{"formula": "AgSn5", "sg": "Cmmm", "xc": "DFT (PBEsol)", "remark": "doubtful: it relaxed to a cell whose proportions differ from the given one's by over 8%", "cell volume (12 atoms) [Å³]": 295.1}
{"formula": "K2TcOF4", "sg": "P4/mmm, No. 123", "xc": "DFT (r2SCAN)", "unit cell volume [Å³]": 135.8, "number of formula units Z": 1}
{"formula": "BaBe2P2", "sg": "I4/mmm", "xc": "DFT (PBE)", "volume of the unit cell (10 atoms) [Å³]": 180.3}
{"formula": "Nd2Tb4O8(O2)", "sg": "C2/m, No. 12", "xc": "DFT (r2SCAN)", "unit cell volume (32 atoms) [Å³]": 446.1, "volume per atom [Å³]": 13.94}